Al2SeS in R3m
functional: PBE+D4
unit cell volume (hexagonal axes): 545.0 Å³
number of atoms in the cell: 24
volume per atom: 22.71 Å³

TaNb3C4 in Cmmm
functional: r2SCAN
unit cell volume: 179.5 Å³
number of formula units Z: 2

Si2N2O (disilicon dinitride oxide) in Cmc2_1
functional: PET-OMat-S (machine-learned potential)
unit cell volume: 243.3 Å³
number of atoms in the cell: 20

Si3GeO8 in P-4
functional: PBEsol
unit cell volume: 182.4 Å³
number of atoms in the cell: 12

Ta3NbO10 in Pm
functional: BLYP
unit cell volume (14 atoms): 252.1 Å³

BaAuP in P2_13
functional: r²SCAN+rVV10
unit cell volume (Z = 4): 305.6 Å³
volume per atom: 25.47 Å³

Mg7S5SeTe in R3m
functional: MACE-MPA-0 (machine-learned potential)
unit cell volume (hexagonal axes): 810.3 Å³
number of formula units Z: 3
volume per atom: 19.29 Å³

Pd5SnTe2 in I4/mmm
functional: rVV10
unit cell volume (Z = 2): 333.4 Å³

Hf2TaRu in P4/mmm
functional: r2SCAN
unit cell volume (4 atoms): 73.61 Å³

LiAgI2 in I4_1/amd
functional: r2SCAN
unit cell volume (Z = 4): 451.8 Å³

Sn3Pb2SeTe4 in C2/m
functional: GAM
unit cell volume (Z = 2): 721.3 Å³

Ca4AuCu in I422
functional: PBEsol
unit cell volume: 334.9 Å³
number of atoms in the cell: 12
volume per atom: 27.91 Å³

TiMoCN in R3m
functional: PBEsol
unit cell volume (hexagonal axes): 117.4 Å³
number of formula units Z: 3

Ti3W2B4 in Immm
functional: r2SCAN
unit cell volume (Z = 2): 198.0 Å³

Rh5CoAl6 in Cmmm
functional: r²SCAN+rVV10
unit cell volume: 307.9 Å³
number of formula units Z: 2
volume per atom: 12.83 Å³

LaNi2P2 in I4/mmm
functional: r2SCAN
remark: doubtful: it relaxed to a cell whose proportions differ from the given one's by over 8%
unit cell volume: 160.3 Å³
number of formula units Z: 2
volume per atom: 16.03 Å³

Ra4RuO6 in I4/mmm
functional: r2SCAN
unit cell volume (Z = 2): 416.5 Å³

MgTaRu2 in Fm-3m
functional: r2SCAN
unit cell volume: 241.1 Å³
number of formula units Z: 4

Mg3ZnO2S2 in Pmm2
functional: mBEEF
unit cell volume: 109.2 Å³
number of atoms in the cell: 8

BaAl2HfO6 in I-42m
functional: PBEsol
unit cell volume: 212.0 Å³
number of formula units Z: 2
volume per atom: 10.60 Å³

Cu6GeWSe8 in P63mc
functional: r2SCAN
unit cell volume (Z = 2): 693.8 Å³

ZnSc2SnN4 in I-4
functional: mBEEF
unit cell volume: 227.0 Å³
number of atoms in the cell: 16

Cs2MnCl4Br2 in I4/mmm
functional: MACE-MPA-0 (machine-learned potential)
unit cell volume: 629.2 Å³
number of formula units Z: 2
volume per atom: 34.96 Å³

C14H12O8S4 in P-1
functional: rVV10
unit cell volume: 418.3 Å³
number of atoms in the cell: 38

Bi2Te3 (dibismuth tritelluride) in R-3m
functional: PBE+D3(BJ)
unit cell volume (hexagonal axes): 501.4 Å³
number of atoms in the cell: 15

Ca3PSb in Pmm2
functional: SevenNet-l3i5 (machine-learned potential)
unit cell volume: 174.1 Å³
number of atoms in the cell: 5

Zn3S2Se in Cm
functional: MACE-MPA-0 (machine-learned potential)
unit cell volume (24 atoms): 514.0 Å³
volume per atom: 21.42 Å³

K3NaIn2Al2 in P-4m2
functional: PET-MAD-S 1.6 (machine-learned potential)
unit cell volume: 223.2 Å³
number of atoms in the cell: 8
volume per atom: 27.89 Å³

beta-germanium disulphide in P2_1/c
functional: revTPSS
remark: it relaxed far from the starting structure
unit cell volume (48 atoms): 1659 Å³
volume per atom: 34.57 Å³

L12 Fe3Ga in Pm-3m
functional: HSE03
unit cell volume: 51.88 Å³
number of atoms in the cell: 4

SrCu2O4 in I4_1/amd
functional: r²SCAN+U
unit cell volume (28 atoms): 394.2 Å³
volume per atom: 14.08 Å³

HfWN2 in P-6m2
functional: optB88-vdW
unit cell volume: 43.58 Å³
number of atoms in the cell: 4